Calculated properties

According to r2SCAN meta-GGA, Pt2CdZn (P4/mmm) has a phonon contribution to the entropy (T = 50 K) of 21.6 J/(mol K), a phonon contribution to the entropy (T = 100 K) of 62.8 J/(mol K), a phonon contribution to the entropy (T = 200 K) of 122.0 J/(mol K), a phonon contribution to the entropy (T = 298 K) of 160.0 J/(mol K), a phonon contribution to the entropy (T = 600 K) of 228.4 J/(mol K) and a phonon contribution to the entropy (T = 1000 K) of 279.2 J/(mol K).
According to r2SCAN meta-GGA, NbTi₂Hf (P2₁/m, monoclinic) has an E_hull of 88 meV/atom, an E_coh per atom of 5.47 eV/atom, an electronic density of states at the Fermi level N(EF) of 1.07 per eV per atom, a band value of the electronic specific heat coefficient of 10.12 mJ/(mol K²), a mass density of 8.13 g/cm3 and a formation energy with SOC of 0.072 eV/atom.
According to PBEsol+DMFT, AlW₂NbC₂ (P6₃/mmc, hexagonal) has a Sommerfeld constant of 7.440 mJ/(mol K²).
According to PBEsol+DMFT, In₂V₄CN (P3̄m1, trigonal) has a Sommerfeld constant of 17.312 mJ/(mol K²).
At the r2SCAN meta-GGA level, Pd₂RhLa₃ (Cmmm, orthorhombic) shows an E_hull of 84 meV/atom, an E_coh per atom of 4.99 eV/atom, an electronic density of states at the Fermi level N(EF) of 0.56 per eV per atom, a band value of the electronic specific heat coefficient of 7.92 mJ/(mol K²) and a mass density of 8.42 g/cm3.
At the r²SCAN+U level, InCoSr₂O₅ (Cmc2₁, orthorhombic) shows a heat capacity at 50 K and constant volume of 34.2 J/(mol K), a heat capacity at 100 K and constant volume of 88.2 J/(mol K), a heat capacity at 200 K and constant volume of 157.5 J/(mol K), a heat capacity at 298 K and constant volume of 187.2 J/(mol K), a heat capacity at 600 K and constant volume of 214.2 J/(mol K) and a heat capacity at 1000 K and constant volume of 220.5 J/(mol K).
At the r2SCAN meta-GGA level, Ba2Y2O5 (C2/m) shows a phonon contribution to the entropy (T = 50 K) of 19.8 J/(mol K), a phonon contribution to the entropy (T = 100 K) of 67.5 J/(mol K), a phonon contribution to the entropy (T = 200 K) of 161.1 J/(mol K), a phonon contribution to the entropy (T = 298 K) of 234.0 J/(mol K), a phonon contribution to the entropy (T = 600 K) of 378.9 J/(mol K) and a phonon contribution to the entropy (T = 1000 K) of 490.5 J/(mol K).
At the DFT (PBEsol) level, Co₂MoTa (Cmmm, orthorhombic) shows a lowest zone-centre optic mode frequency (negative when imaginary) of 65.09 cm⁻¹, an orientation-averaged linear thermal expansion coefficient αL(300 K) of 8.120 ppm/K, a Grüneisen parameter at room temperature of 2.079, a Cp (300 K) of 97.80 J/(mol K) and an entropy (298.15 K) of 130.16 J/(mol K).
According to r2SCAN meta-GGA, NiAl (Al → Pb substitution at 5 of 10 Al sites) (remark: it fails the test of stability) has a relative volume change upon formation from the pure elements of -4.48 %, a formation enthalpy of -0.147 eV/atom and an energy relative to competing phases of 0.24 eV/atom.
According to r²SCAN+rVV10, non-crystalline Al–Si–Mg–O (18.9 at.% Al, 14.8 at.% Si, 4.2 at.% Mg and 62.1 at.% O) (remark: a learned potential made the glass) has a vibrational contribution to the entropy at room temperature of 1.67 k_B per atom and a phonon zero-point energy of 95.4 meV/atom.
At the r2SCAN meta-GGA level, CmO₂ (Fm3̄m, cubic) shows an E_hull of 0.0 meV/atom, an E_coh per atom of 6.18 eV/atom, an electronic density of states at the Fermi level N(EF) of 0.64 per eV per atom, a band value of the electronic specific heat coefficient of 1.82 ×10⁻⁴ k_B/K per atom, a mass density of 11.64 g/cm3 and a total magnetization of 6 μB per formula unit.
At the r2SCAN meta-GGA level, tetragonal chalcocite (copper(I) sulfide) (Cu2S) shows a phonon contribution to the entropy (T = 50 K) of 12.9 J/(mol K), a phonon contribution to the entropy (T = 100 K) of 38.1 J/(mol K), a phonon contribution to the entropy (T = 200 K) of 77.7 J/(mol K), a phonon contribution to the entropy (T = 298 K) of 104.4 J/(mol K), a phonon contribution to the entropy (T = 600 K) of 154.8 J/(mol K) and a phonon contribution to the entropy (T = 1000 K) of 192.6 J/(mol K). Experimentally, Cu2S (orthorhombic) has a standard entropy of 120.9 J/(mol K) (298 K).
At the r2SCAN meta-GGA level, Zn₃Au₃Mg (R3̄, rhombohedral) shows an E_hull of 22 meV/atom, an E_coh per atom of 2.65 eV/atom, an electronic density of states at the Fermi level N(EF) of 0.25 per eV per atom, a band value of the electronic specific heat coefficient of 4.20 mJ/(mol K²), a mass density of 11.18 g/cm3 and a formation energy with SOC of -0.323 eV/atom.
According to r²SCAN+U, harmonic, magnesium metavanadate (MgV2O6) (C2/c, monoclinic) has an ω_upper/ω_lower of the lowest-lying phonon gap (r2SCAN+U, 1 if none) of 1.12, a zero-point energy (r2SCAN+U) of 77.2 meV/atom and a S_vib (298 K, r2SCAN+U) of 168.3 J/(mol K). Measurements on MgV2O6 (C2/m) find a standard entropy of 160.8 J/(mol K) (298 K).
At the r2SCAN meta-GGA level, Ni₃Mn (C2/m, monoclinic) shows an E_hull of 108 meV/atom, an E_coh per atom of 4.39 eV/atom, an electronic density of states at the Fermi level N(EF) of 0.76 per eV per atom, a band value of the electronic specific heat coefficient of 7.16 mJ/(mol K²) and a mass density of 8.47 g/cm3.
At the r2SCAN meta-GGA level, Al₄Ru₅Ti (P4/mmm, tetragonal) shows an E_hull of 20 meV/atom, an E_coh per atom of 5.81 eV/atom, an electronic density of states at the Fermi level N(EF) of 0.70 per eV per atom, a band value of the electronic specific heat coefficient of 16.5 mJ/(mol K²) and a mass density of 8.13 g/cm3.
At the r2SCAN meta-GGA level, Ag₅Zn₈ (Zn → Sn substitution at 6 of 16 Zn sites) (remark: it fails the test of stability) shows a relative volume change upon formation from the pure elements of 1.16 %, a formation enthalpy of 0.0626 eV/atom and an energy relative to competing phases of 0.087 eV/atom.
According to r2SCAN meta-GGA, La6WO12 (R-3) has a heat capacity at 50 K and constant volume of 80 J/(mol K), a heat capacity at 100 K and constant volume of 192 J/(mol K), a heat capacity at 200 K and constant volume of 332 J/(mol K), a heat capacity at 298 K and constant volume of 393 J/(mol K), a heat capacity at 600 K and constant volume of 450 J/(mol K) and a heat capacity at 1000 K and constant volume of 466 J/(mol K).
According to r2SCAN meta-GGA, BaMg6Si2 (P4/mmm) has an E_hull of 34 meV/atom, an E_coh per atom of 2.61 eV/atom, an electronic density of states at the Fermi level N(EF) of 0.29 per eV per atom, a band value of the electronic specific heat coefficient of 6.12 mJ/(mol K²) and a mass density of 2.67 g/cm3.
At the DFT (PBEsol) level, RhPS (P2₁3, cubic) shows a lowest zone-centre optic mode frequency (negative when imaginary) of 167.7 cm⁻¹, an orientation-averaged linear thermal expansion coefficient αL(300 K) of 5.666 ppm/K, a Grüneisen parameter at room temperature of 1.359, a Cp (300 K) of 62.25 J/(mol K) and an entropy (298.15 K) of 57.63 J/(mol K).
At the PBEsol+DMFT level, Zn₃Ni₂Rh (P4/mmm, tetragonal) shows a Sommerfeld constant of 5.574 mJ/(mol K²).
According to DFT (PBEsol), GaAl₃PAs₃ (R3m, rhombohedral) has an entropy (298.15 K) of 217.52 J/(mol K).
At the r2SCAN meta-GGA level, RuCr₂N (R3m, rhombohedral) shows an E_hull of 138 meV/atom, an E_coh per atom of 4.81 eV/atom, an electronic density of states at the Fermi level N(EF) of 0.62 per eV per atom, a band value of the electronic specific heat coefficient of 5.80 mJ/(mol K²) and a mass density of 8.33 g/cm3.
At the PBEsol+DMFT level, Sn₂Rh₃Ba (P6/mmm, hexagonal) ((112̄0) biaxial strain, ε = -1%) shows a Sommerfeld constant of 6.600 mJ/(mol K²).
At the r2SCAN meta-GGA level, Sn₂AuPd₄Ca (R3̄m, rhombohedral) shows an E_hull of 107 meV/atom, an E_coh per atom of 4.08 eV/atom, an electronic density of states at the Fermi level N(EF) of 0.35 per eV per atom, a band value of the electronic specific heat coefficient of 6.64 mJ/(mol K²), a mass density of 10.39 g/cm3 and a formation energy with SOC of -0.523 eV/atom.
At the r2SCAN meta-GGA level, MnNi4Pt7 (P-1) shows an E_hull of 67 meV/atom, an E_coh per atom of 5.33 eV/atom, an electronic density of states at the Fermi level N(EF) of 0.89 per eV per atom, a band value of the electronic specific heat coefficient of 25.3 mJ/(mol K²), a mass density of 16.54 g/cm3 and a formation energy with SOC of -0.184 eV/atom.
According to r2SCAN meta-GGA, Sr2MnPt4Ge3 (P-4m2) has an E_hull of 42 meV/atom, an E_coh per atom of 4.96 eV/atom, an electronic density of states at the Fermi level N(EF) of 0.42 per eV per atom, a band value of the electronic specific heat coefficient of 9.9 mJ/(mol K²), a mass density of 10.34 g/cm3 and a formation energy with SOC of -0.815 eV/atom.
At the r2SCAN meta-GGA level, Ga₆Mn₂Zr₃ (Pmmn, orthorhombic) shows an E_hull of 0.0 meV/atom, an E_coh per atom of 4.23 eV/atom, an electronic density of states at the Fermi level N(EF) of 0.57 per eV per atom, a band value of the electronic specific heat coefficient of 14.9 mJ/(mol K²) and a mass density of 7.13 g/cm3.
At the r2SCAN meta-GGA level, Ga₂NiFe₆ (Immm, orthorhombic) shows an E_hull of 94 meV/atom, an E_coh per atom of 4.32 eV/atom, an electronic density of states at the Fermi level N(EF) of 0.62 per eV per atom, a band value of the electronic specific heat coefficient of 13.23 mJ/(mol K²) and a mass density of 8.10 g/cm3.
At the PBEsol+DMFT level, Zn₃Ga₂RuSc₃ (P6̄2m, hexagonal) shows a Sommerfeld constant of 20.475 mJ/(mol K²).
At the r2SCAN meta-GGA level, strontium orthogermanate (Sr2GeO4) (P2₁/c, monoclinic) shows a heat capacity at 50 K and constant volume of 31.5 J/(mol K), a heat capacity at 100 K and constant volume of 74.9 J/(mol K), a heat capacity at 200 K and constant volume of 119.0 J/(mol K), a heat capacity at 298 K and constant volume of 140.0 J/(mol K), a heat capacity at 600 K and constant volume of 163.1 J/(mol K) and a heat capacity at 1000 K and constant volume of 170.1 J/(mol K).
According to r2SCAN meta-GGA, GaIn₃Ir₂Ca₂ (Cm, monoclinic) has an E_hull of 28 meV/atom, an E_coh per atom of 4.13 eV/atom, an electronic density of states at the Fermi level N(EF) of 0.50 per eV per atom, a band value of the electronic specific heat coefficient of 9.36 mJ/(mol K²), a mass density of 8.46 g/cm3 and a formation energy with SOC of -0.561 eV/atom.